DFT results

At the DFT-PBEsol level, Ge$_3$SiO$_8$ (R-3) shows a cell volume V (hexagonal axes, 36 atoms) of 299.7 Å³.
At the r2SCAN+U level, MnBrCl (Pmn2$_1$) shows a cell volume (Z = 2) of 149.1 Å³.
At the MACE-MPA-0 (machine-learned potential) level, N4 Na1 Nb1 Sc2 (Fmm2, orthorhombic) shows a cell volume V of 375.4 Å³, a number of atoms in the cell of 32 and a volume per atom of 11.73 Å³.
According to PET-OMAD-S (machine-learned potential), diamond cubic Si (Fd-3m) has a unit cell volume (8 atoms) of 160.4 Å³.